[HISS] ordered Zr0.25Ti0.75Se2, neutral Zr antisite on the Ti site (Zr_Ti) in a sheet, 36-atom cell: computed gap between filled and empty levels = 0.736 eV
[r2SCAN meta-GGA] Tl2SrO4 in Pnma: mean on site force constant (Tl) = 200 N/m, mean on site force constant (Sr) = 111 N/m, mean on site force constant (O) = 118 N/m
[HSE06 hybrid DFT] BiInS3 in Pnma: electronic permittivity = 8.40, refractive index = 2.90, birefringence = 0.252, reflectance below the gap = 0.237, electronic polarisability = 20.3 Å³ per formula unit
[MGGAC] GaB3NPAs2 in Cm: hole mass (harmonic mean over directions) = 0.320 m_e, median energy of the optical transitions = 6.187 eV
[r2SCAN-L] half-Heusler TiPtGe in F-43m, at 6 GPa: computed band gap = 0.99 eV
[r2SCAN+rVV10] Tl2OsI2Br4 in C2/m: hole mass (at 2° from the normal to the ab plane) = 1.2 m_e, hole mass (along b) = 2.1 m_e, hole mass (at 2° from a) = 8.0 m_e
[r2SCAN meta-GGA] LiAcPt2In in I-4m2: mean Bader charge (Li) = 0.86 e, mean Bader charge (Ac) = 1.78 e, mean Bader charge (Pt) = -1.47 e, mean Bader charge (In) = 0.31 e
[r2SCAN meta-GGA] NaSc2F7 in Cmmm: mean electron mass = 3.00 electron masses
[r2SCAN meta-GGA] LaScN2 in P4/nmm: density = 5.62 g/cm³, cohesive energy = 6.08 eV/atom
[r2SCAN meta-GGA] Pd8In2Se in P4/mmm: resistivity rise at 300 K = 0.35 % per K, resistivity at 77 K = 4.6 μΩ cm, resistivity of 8nm wire along best of three axes at 300 K = 59 μΩ cm, current weighted mean free path at 300 K = 15 nm, Drude lifetime at 300 K = 23 fs, electronic thermal conductivity by Wiedemann Franz at 300 K = 30 W/(m K)
[HSE06 + SOC] ordered In1.5Ga0.5O3 in Ia-3, mobile holes (h⁺): Seebeck coefficient at 600 K (doping 1e+18 per cm³) = 832 μV/K, Seebeck coefficient at 600 K (doping 1e+19 per cm³) = 634 μV/K, Seebeck coefficient at 600 K (doping 1e+20 per cm³) = 435 μV/K, Seebeck coefficient at 600 K (doping 1e+21 per cm³) = 238 μV/K
[r2SCAN+U] A-site-ordered perovskite PrCu3Fe4O12, at 300 K: isotopically pure lattice thermal conductivity = 12 W/(m K), isochoric heat capacity = 3.12 MJ/(m³ K), heat capacity weighted anharmonic linewidth percent of frequency = 1.4, cubic forces at classical thermal displacements percent of harmonic = 14
[r2SCAN meta-GGA] Co3Ni4 in I4/mmm: nearest neighbours (Co–Co) = 2.46 Å, nearest neighbours (Ni–Ni) = 2.46 Å
[r2SCAN+rVV10] C18H12N2O2Pt in P21/c: energy above hull = 208 meV/atom, cohesive energy = 5.46 eV/atom, density = 2.40 g/cm³, formation energy with spin-orbit coupling = -0.079 eV/atom
[r2SCAN meta-GGA] CaMnCl6 in R-3: mean electron mass = 2.85 electron masses
[r2SCAN meta-GGA] La7Co2Ag2 in Imm2: unscreened plasma energy of free electrons = 1.96 eV, least unscreened plasma energy over polarisations = 1.45 eV, lowest plasmon = 10.67 eV, plasmonic quality −ε1/ε2 at 633 nm = 0.42, sunlight absorbed by an opaque piece = 35 %, daylight through a 10 nm film = 24 %